Simulation summary

* Y3Pd4Cu4Sb4 in P-43m: r²SCAN net magnetic moment 0.00 μB/formula unit
* BeSiS₃ in P4₂/mnm: r2SCAN+rVV10 net moment per formula unit 0.00 μB